DFT results

At the DFT (r2SCAN) level, InBN2 [R-3m] shows a hole mass in the heaviest direction of 1.028 mₑ and a holes' distance to the next band at their edge of 2.90 eV. According to r²SCAN+rVV10, MgMnBr6 [R-3, rhombohedral] has a hole mass in the heaviest direction of 2.93 mₑ, a holes' distance to the next band at their edge of 0.20 eV, an electrons' least distance to the next band, among the states near their edge of 0.11 eV and a holes' least distance to the next band, among the states near their edge of 0.10 eV. At the r²SCAN+rVV10 level, tin dichloride difluoride [I4/mmm, tetragonal] shows a hole mass in the heaviest direction of 20.07 mₑ, a holes' distance to the next band at their edge of 0.00 eV, an electrons' least distance to the next band, among the states near their edge of 4.85 eV and a holes' least distance to the next band, among the states near their edge of 0.00 eV. At the r²SCAN+rVV10 level, tungsten oxytetrabromide [I4, tetragonal] shows a hole mass in the heaviest direction of 10.2 mₑ, a holes' distance to the next band at their edge of 0.00 eV, an electrons' least distance to the next band, among the states near their edge of 0.52 eV, a holes' least distance to the next band, among the states near their edge of 0.00 eV, a distance from the electrons' edge to the other spin's of 0.00 eV and a distance from the holes' edge to the other spin's of 0.00 eV.